r2SCAN+rVV10 gives C$_{14}$H$_{10}$F$_2$N$_2$O$_2$ (P2$_1$/c, #14) a b-axis electron effective mass of 1.1 m0, an effective electron mass at 10° to the ab-plane normal of 1.4 m0 and a m$_e$* (10° from [100]) of 4.0 m0.
r²SCAN predicts that NaSr$_2$CmTi$_4$O$_{12}$ (P$\bar{4}$2m, #111) has a m$_e$* (∥ ab) of 1.2 m0 and an electron effective mass along c of 0.52 m0.
r²SCAN gives RbZnPO$_4$ (P2$_1$, #4) a b-axis electron effective mass of 0.47 m0, an effective electron mass at 18° to the ab-plane normal of 0.48 m0 and a m$_e$* (18° from [100]) of 0.52 m0.
r²SCAN predicts that Cs2PtC2 (P-3m1) has a m$_e$* (∥ ab) of 1.1 m0 and an electron effective mass along c of 0.16 m0.
r2SCAN+U+rVV10 predicts that Cs$_3$TlV$_2$Cl$_9$ (C2/m, #12) has an effective electron mass at 17° to the [101] direction of 24 m0.
r2SCAN+U+rVV10 predicts that C$_6$H$_{18}$N$_2$O$_{10}$Te$_2$V$_2$ (P2$_1$/c, #14) has an electron effective mass along c of 31 m0 and a b-axis electron effective mass of 33 m0.
r2SCAN+rVV10 gives C$_5$H$_6$N$_2$ (P2$_1$2$_1$2$_1$, #19) an electron m* (∥ a) of 1.5 m0, an electron effective mass along c of 2.6 m0 and a b-axis electron effective mass of 14 m0.
r2SCAN+U predicts that WP$_3$O$_9$ (Cc, #9) has an electron effective mass at 7° from the normal to the bc plane of 0.51 m0, a b-axis electron effective mass of 0.52 m0 and a m$_e$* at 7° from c of 0.53 m0.
r2SCAN+rVV10 gives SrSI (C2/m, #12) a b-axis electron effective mass of 1.8 m0, an effective electron mass at 5° to the [10$\bar{1}$] direction of 2.0 m0 and an effective electron mass at 15° to the [101] direction of 12 m0.
r²SCAN predicts that Ca$_2$PaNpO$_8$ (P2/m, #10) has an electron m* (∥ a) of 1.4 m0.
r²SCAN predicts that CsK$_2$Tl$_3$F$_6$ (C2/m, #12) has a b-axis electron effective mass of 0.39 m0, an effective electron mass at 2° to the ab-plane normal of 1.4 m0 and a m$_e$* (2° from [100]) of 3.8 m0.
r2SCAN+rVV10 gives SrYAuTe3 (Pnma) a b-axis electron effective mass of 0.30 m0, an electron m* (∥ a) of 0.95 m0 and an electron effective mass along c of 2.4 m0.
r2SCAN+rVV10 predicts that La2BiAs3 (Imm2) has an electron m* (∥ a) of 0.16 m0, an electron effective mass along c of 0.17 m0 and a b-axis electron effective mass of 8.6 m0.
r²SCAN gives Na$_2$Ge$_2$S$_5$ (Cmcm, #63) an electron m* (∥ a) of 0.84 m0, a b-axis electron effective mass of 0.99 m0 and an electron effective mass along c of 1.4 m0.
r²SCAN gives kaliochalcite (KCu$_2$H$_3$S$_2$O$_{10}$) a b-axis electron effective mass of 16 m0.
r2SCAN+rVV10 gives C$_{14}$H$_{14}$N$_4$O$_4$Zn (Cc, #9) a m$_e$* at 9° from c of 1.4 m0, an electron effective mass at 9° from the normal to the bc plane of 3.2 m0 and a b-axis electron effective mass of 4.1 m0.
r²SCAN gives SmMo$_2$SbO$_9$ (C2/c, #15) an effective electron mass at 5° to the [10$\bar{1}$] direction of 2.2 m0, an effective electron mass at 8° to the [101] direction of 3.3 m0 and a b-axis electron effective mass of 3.7 m0.
r2SCAN+U predicts that Ni$_2$Mn$_3$W(PO$_4$)$_6$ (P1, #1) has a [11$\bar{1}$]-direction electron mass of 1.1 m0, an effective electron mass at 11° to the [1$\bar{1}$1] direction of 3.7 m0 and an effective electron mass at 11° to the [1$\bar{1}$$\bar{1}$] direction of 9.0 m0.
r2SCAN+rVV10 predicts that ZrF4·3H2O (P-1) has a m$_e$* at 6° from c of 7.3 m0, an effective electron mass at 16° to the [110] direction of 17 m0 and an effective electron mass at 7° to the [1$\bar{1}$0] direction of 45 m0.
r²SCAN gives Li3Sc2PuSe6 (C2/m) a m$_e$* (3° from [100]) of 6.8 m0, a b-axis electron effective mass of 14 m0 and an effective electron mass at 3° to the ab-plane normal of 36 m0.
r²SCAN predicts that BaOs$_2$O$_6$ (P$\bar{3}$1m, #162) has a m$_e$* (∥ ab) of 5.6 m0 and an electron effective mass along c of 3.6 m0.
r2SCAN+rVV10 predicts that Ba$_5$In$_2$Sb$_6$ (Pbam, #55) has an electron effective mass along c of 0.20 m0, a b-axis electron effective mass of 0.27 m0 and an electron m* (∥ a) of 2.0 m0.
r2SCAN+U gives Li$_4$Fe$_2$SiO$_7$ (P$\bar{1}$, #2) a m$_e$* (8° from [100]) of 3.0 m0 and an effective electron mass at 16° to the [111] direction of 26 m0.
r²SCAN predicts that Na$_2$PdCl$_6$ (P2$_1$/c, #14) has a b-axis electron effective mass of 2.0 m0, an effective electron mass at 6° to the [10$\bar{1}$] direction of 3.1 m0 and an electron effective mass at 25° from the normal to the bc plane of 3.3 m0.
r2SCAN+U gives FeV$_2$O$_4$ (C2/c, #15) an electron effective mass at 3° from the normal to the bc plane of 7.4 m0, a b-axis electron effective mass of 20 m0 and a m$_e$* at 3° from c of 22 m0.
r²SCAN predicts that Na$_2$NpPuN$_4$ (P2/m, #10) has a m$_e$* at 2° from c of 0.42 m0, a b-axis electron effective mass of 0.87 m0 and an electron effective mass at 2° from the normal to the bc plane of 12 m0.
r²SCAN predicts that Al(TeO$_3$)F (P2$_1$/c, #14) has an effective electron mass at 14° to the [10$\bar{1}$] direction of 1.2 m0, an effective electron mass at 32° to the [101] direction of 2.7 m0 and a b-axis electron effective mass of 2.8 m0.
r²SCAN gives Li$_4$BaAs$_2$ (R$\bar{3}$m, #166) a m$_e$* (∥ ab) of 0.51 m0 and an electron effective mass along c of 0.40 m0.
r²SCAN predicts that RbLiGeF$_6$ (P312, #149) has a m$_e$* (∥ ab) of 0.68 m0 and an electron effective mass along c of 0.67 m0.
r2SCAN+U gives Ba$_2$UZrO$_6$ (C2/m, #12) an electron m* (∥ a) of 1.4 m0, a b-axis electron effective mass of 3.3 m0 and a m$_e$* (⊥ ab) of 36 m0.
r2SCAN+rVV10 predicts that PrAsTe (Pnma, #62) has a b-axis electron effective mass of 0.19 m0, an electron m* (∥ a) of 0.20 m0 and an electron effective mass along c of 0.20 m0.
r2SCAN+U gives MnTiO$_3$-II a m$_e$* (∥ ab) of 4.0 m0 and an electron effective mass along c of 2.7 m0.